Simulation summary

According to r2SCAN meta-GGA, Bi2S2Se (Pnnm, orthorhombic) has a volume of the unit cell of 301.1 Å³, a number of atoms in the cell of 10 and a volume per atom of 30.11 Å³.
At the r2SCAN+U level, CuCo2Fe3P6O24 (R3, rhombohedral) shows a cell volume V (hexagonal axes, Z = 3) of 1264 Å³.
At the rigid-ion Morse (force field) level, SnSiO4 (Cmmm, orthorhombic) shows a unit cell volume (12 atoms) of 121.0 Å³.
According to r2SCAN meta-GGA, InPdSr (Pnma, orthorhombic) has a cell volume V of 298.9 Å³, a number of atoms in the cell of 12 and a volume per atom of 24.91 Å³.
At the r2SCAN meta-GGA level, MnCu8 (I4/mmm) shows a volume of the conventional unit cell of 212.6 Å³, a number of formula units Z of 2 and a volume per atom of 11.81 Å³.
According to r2SCAN meta-GGA, Sr3CaCu9Zn12N3 (P4mm) has a conventional cell volume (Z = 1) of 424.8 Å³.
At the rigid-ion Morse (force field) level, GeSiO4 (P-6m2) shows a unit cell volume of 226.3 Å³, a number of atoms in the cell of 12 and a volume per atom of 18.86 Å³.
According to PET-MAD-S 1.6 (machine-learned potential), Ga2InYN4 (R3m, rhombohedral) has a conventional cell volume (hexagonal axes) of 274.3 Å³ and a number of atoms in the cell of 24.
At the GGA-PBEsol level, RhNbGe (F-43m, cubic) shows a cell volume of 206.3 Å³ and a number of atoms in the cell of 12.
According to r2SCAN meta-GGA, CuCoNb (Imma, orthorhombic) (remark: doubtful: the cells may be in different spin or electronic states, so their differences needn't come from the stated change) has a volume of the unit cell (12 atoms) of 160.0 Å³.
According to GGA-PBEsol, stannite ZnCu2GeTe4 has a unit cell volume (16 atoms) of 425.4 Å³.
At the r2SCAN+rVV10 level, C6H4F2 (P21/c, monoclinic) shows a unit cell volume (24 atoms) of 236.2 Å³.